DFT results

| Compound | Space group | Theory | γ (r2SCAN) [mJ/(mol K²)] |
|---|---|---|---|
| Ni₂Be₆Si | No. 141 | r2SCAN with the coupling to phonons | 3.38 |
| YAu₆Si₂ | No. 123 | r2SCAN with the coupling to phonons | 10.09 |
| NaAuIn₂ | No. 63 | r2SCAN with the coupling to phonons | 4.07 |
| Ti₄TaS₅ | No. 187 | r2SCAN with the coupling to phonons | 12.12 |
| LaBi₂ | No. 64 | r2SCAN with the coupling to phonons | 3.15 |